Calculated properties

r²SCAN+rVV10 run on amorphous Zr55Si37La8 oxynitride with 21% N (remark: a learned potential made the glass) finished: density = 4.67 g/cm³
r²SCAN run on a-Fe₇₁Co₇B₂₂ (remark: a learned potential made the glass) finished: density = 7.401 g/cm³, mean coordination = 12.22, mean bond length = 2.452 Å, formation energy = 0.005 eV/atom
r²SCAN+U+rVV10 run on TiSnF8 in P21 finished: density = 3.50 g/cm³, energy above competing phases = 44 meV/atom
r²SCAN+rVV10 run on non-crystalline 87.6SiO₂·6.7P₂O₅·5.6La₂O₃ (remark: a learned potential made the glass) finished: density = 2.67 g/cm³